Simulation summary

Crystal & Symmetry & Theory & Remark & Result \\
\hline
Ba3Ca4O7 & Immm & DFT (PBEsol) & - & cell volume (Z = 2) 470.5 Å³; volume per atom 16.80 Å³ \\
Ge4Ni3PtY2 & P-4m2 & r2SCAN meta-GGA & - & cell volume (10 atoms) 162.9 Å³; volume per atom 16.29 Å³ \\
Mg2WTeO8 & P2 & PET-OMat-S+D3(BJ) (machine-learned potential) & - & cell volume (Z = 1) 134.3 Å³ \\
CdIn2Te4 & I4/m & DFT (PBEsol) & - & cell volume (Z = 2) 476.4 Å³; volume per atom 34.03 Å³ \\
Ca2In3MgNi4 & P-4m2 & SevenNet-0 (machine-learned potential) & doubtful: it relaxed to a cell whose proportions differ from the given one's by over 8% & cell volume 198.7 Å³; number of atoms in the cell 10 \\
fcc Ar & - & rev-vdW-DF2 & - & cell volume (4 atoms) 146.1 Å³ \\
C2Ge2Mo3Ti & P3m1 & PET-OMat-S (machine-learned potential) & - & cell volume 106.3 Å³; number of atoms in the cell 8 \\
CdSeTe4Zn4 & Imm2 & r2SCAN+D3(BJ) & - & cell volume 561.0 Å³; number of formula units Z 2; volume per atom 28.05 Å³ \\
stishovite (SiO2) & P42/mnm & non-SCC DFTB (tight binding) & - & cell volume (6 atoms) 44.88 Å³ \\
ordered Ta0.5Nb0.5Co2 & P6_3mc & DFT (PBEsol) & - & cell volume (12 atoms) 146.7 Å³ \\
S2ScSr & R-3m & r2SCAN meta-GGA & - & cell volume (hexagonal axes, Z = 3) 261.2 Å³; volume per atom 21.77 Å³ \\
MoN3W2 & R3 & DFT (PBEsol) & - & cell volume (hexagonal axes, 36 atoms) 415.5 Å³; volume per atom 11.54 Å³ \\